* CaIrGe2 [Cmcm]: DFT (r2SCAN) unit cell volume (16 atoms) 320.0 Å³
* TiMo2Ga [P4/mmm]: PET-OMat-S (machine-learned potential) unit cell volume (4 atoms) 62.09 Å³, volume per atom 15.52 Å³
* MnInO(AsO4) [P-1]: r2SCAN+U+rVV10 unit cell volume 405.8 Å³, number of formula units Z 4
* Ba5OSe4 [I4/mmm]: SevenNet-l3i5 (machine-learned potential) unit cell volume (Z = 2) 691.2 Å³, volume per atom 34.56 Å³